{"compound": "Ti3Ir2Ga3", "space_group": "P-62m", "method": "r²SCAN", "unit cell volume [Å³]": 125.8, "number of atoms in the cell": 8}
{"compound": "RuNiPd8V2", "space_group": "C2/m", "method": "PET-OMat-S (machine-learned potential)", "unit cell volume [Å³]": 344.4, "number of formula units Z": 2, "volume per atom [Å³]": 14.35}
{"compound": "Zn2CdSe3", "space_group": "P3m1", "method": "r²SCAN", "unit cell volume (Z = 1) [Å³]": 147.3}
{"compound": "Ba8PdZn2", "space_group": "C2/m", "method": "r²SCAN", "unit cell volume (Z = 2) [Å³]": 959.6, "volume per atom [Å³]": 43.62}